Calculations on GaH₄Sr₄Zn₃ (Pmm2, #25) with DFT (r2SCAN) yield a conventional cell volume (Z = 1) of 261.5 Å³ and a volume per atom of 21.79 Å³.

With PET-OMat-S (machine-learned potential), we obtain for GeMgO₂ (Amm2, #38) a conventional cell volume of 96.55 Å³, a number of atoms in the cell of 8 and a volume per atom of 12.07 Å³.

With PET-OMat-S (machine-learned potential), we obtain for Hf₃O₈V (R3̄m, #166) a volume of the conventional unit cell (hexagonal axes, 36 atoms) of 378.2 Å³.

With r2SCAN+D3(BJ), we obtain for tantalum(IV) sulfide (R3̄m, #166) a conventional cell volume (hexagonal axes) of 351.4 Å³ and a number of formula units Z of 6.

Calculations on Hf3N4 (I-43d) with DFT (PBEsol) yield a conventional cell volume (28 atoms) of 425.2 Å³.

Calculations on CrPt₅ (P6̄2m, #189) with DFT (r2SCAN) (remark: not the ground state) yield a conventional cell volume of 90.72 Å³ and a number of atoms in the cell of 6.

Calculations on zinc-blende cadmium selenide with DFT (PBEsol) yield a unit cell volume (8 atoms) of 225.8 Å³.

With DFT (r2SCAN), we obtain for CsCl-type zirconium cobalt a volume of the unit cell (Z = 1) of 33.04 Å³.

With r2SCAN+rVV10, we obtain for Cs2LiLuI6 (Fm-3m) a cell volume V of 1634 Å³ and a number of formula units Z of 4.

With PET-OMat-S (machine-learned potential), we obtain for B₂FeNi (Pmn2₁, #31) (remark: doubtful: it relaxed to a cell whose proportions differ from the given one's by over 8%) a conventional cell volume (8 atoms) of 63.43 Å³ and a volume per atom of 7.929 Å³.

Calculations on Cs2Rb2AuBr2Cl (P2/m) with DFT-LDA yield a unit-cell volume (Z = 1) of 311.8 Å³.

With r2SCAN+U, we obtain for CaFe₈O₁₆Zn₃ (C2, #5) a unit cell volume of 1235 Å³ and a number of formula units Z of 4.

With hybrid DFT (HSE06), we obtain for chalcopyrite copper gallium telluride a unit cell volume (Z = 4) of 442.2 Å³.

Calculations on Hf₂InV (P4/mmm, #123) with N12 yield a cell volume V of 76.94 Å³ and a number of formula units Z of 1.

With DFT (PBEsol), we obtain for NbSnY (P4/nmm, #129) a volume of the conventional unit cell (6 atoms) of 139.1 Å³.

Calculations on CrPt₄Ru (Amm2, #38) with DFT (PBEsol) yield a cell volume (12 atoms) of 171.2 Å³ and a volume per atom of 14.27 Å³.

Calculations on Sc3Se2SF3 (R32) with optPBE-vdW yield a conventional cell volume (hexagonal axes, Z = 3) of 423.4 Å³ and a volume per atom of 15.68 Å³.

With GFN1-xTB (tight binding), we obtain for AlIn₃P₄ (P3m1, #156) a unit cell volume of 201.4 Å³ and a number of atoms in the cell of 8.

Calculations on Sc5SiSe4 (I4/m) with DFT (r2SCAN) yield a unit cell volume (Z = 2) of 409.6 Å³.

With BEEF-vdW, we obtain for InY₂Zn (Amm2, #38) a volume of the unit cell of 207.8 Å³ and a number of formula units Z of 2.

With r2SCAN+rVV10, we obtain for α-vanadium(IV) oxide sulfate (P4/n, #85) a unit cell volume (14 atoms) of 149.8 Å³.

Calculations on Cd₃HgS₄ (Pm, #6) with MACE-MPA-0+D3(BJ) (machine-learned potential) yield a conventional cell volume (24 atoms) of 612.5 Å³.

Calculations on GaSnTi₂ (I4̄m2, #119) with DFT (PBEsol) yield a unit-cell volume (8 atoms) of 137.2 Å³.

Calculations on Al₂As₂Ga₃Sb₃ (R3m, #160) with PET-OMAD-S (machine-learned potential) yield a unit cell volume (hexagonal axes, 30 atoms) of 785.0 Å³.